With r2SCAN, we obtain for Sn<sub>9</sub>Fe<sub>14</sub>Sb [Amm2] (remark: the magnetic order is undecided) a total spin moment of 38.52 μB/formula unit.

With PBEsol, we obtain for MnFe<sub>5</sub>GeGa [Amm2] (remark: another spin order may be lower) a magnetic moment per formula unit of 11.33 μB.

Calculations on Cu2MgHfO4 [Pnnm] with r²SCAN+U yield a net moment per formula unit of 0.00 μB.

With r2SCAN, we obtain for Cs3Nd(PO4)2 [P-3m1] (remark: 4f moments left out) a magnetic moment of 0.00 μB per formula unit.

Calculations on LaScOSe2 [P21/m] with r²SCAN+rVV10 yield a total magnetic moment of 0.00 μB per formula unit.

With r²SCAN+rVV10, we obtain for SnCu<sub>2</sub>Tl<sub>2</sub>Te<sub>4</sub> [Fmm2] a magnetic moment of 0.00 μB/formula unit.

With r2SCAN, we obtain for Nb4GaSnC2 [P-6m2, #187] a net magnetic moment of 0.00 μB/formula unit.

With r2SCAN, we obtain for TiMg<sub>6</sub>O<sub>8</sub> [Fm-3m] a total magnetic moment per formula unit of 0.00 μB.

Calculations on Pb<sub>6</sub>MoO<sub>12</sub>B<sub>2</sub> [Cmcm] with r²SCAN+rVV10 yield a magnetic moment of 0.00 μB/formula unit.

With PBE0, we obtain for AlNaCs<sub>2</sub>F<sub>6</sub> [Fm-3m] a total spin moment of 0.00 μB/formula unit.

Calculations on LaTe [P6<sub>3</sub>/mmc] with r²SCAN+rVV10 yield a magnetic moment per formula unit of 0.00 μB.

Calculations on Al<sub>2</sub>FeLi [P4/mmm] with r2SCAN yield a total spin moment of 0.00 μB per formula unit.

Calculations on CuBi<sub>3</sub>O<sub>6</sub> [Cmc2<sub>1</sub>] with r2SCAN yield a net magnetic moment of 0.21 μB/formula unit.

With LDA, we obtain for Ga<sub>2</sub>Rb<sub>3</sub>As<sub>2</sub> [Immm] a magnetic moment of 0.00 μB per formula unit.

Calculations on In<sub>2</sub>ZnTe<sub>4</sub> [I-42m] with r²SCAN+rVV10 yield a magnetic moment of 0.00 μB per formula unit.

Calculations on HfThSi<sub>2</sub>O<sub>8</sub> [C2/c] with r2SCAN yield a net moment of 0.00 μB/formula unit.